Within r2SCAN+D3(BJ)-ATM, an isolated sheet of GeO6Pd2 (space group C2/m, monoclinic) (2 monolayers) is found to have a calculated min. direct gap of 1.961 eV. An isolated sheet of MoSSe (space group R3m, rhombohedral) (2 monolayers) was studied in HSE06+D3, where its calculated min. direct gap equals 2.122 eV and its hole conductivity effective mass (directional harmonic mean) equals 0.981 m_0. BiCu2LaO2S2 (space group P4mm, tetragonal) (using the LaCu2BiO2Se2 cell parameters) was studied in HSE, where its calculated min. direct gap equals 1.081 eV. Sc2BiSbO8 (space group Cmmm) was studied in GGA-PBEsol (remark: doubtful: two programs disagree under PBEsol), where its calculated min. direct gap equals 0.484 eV.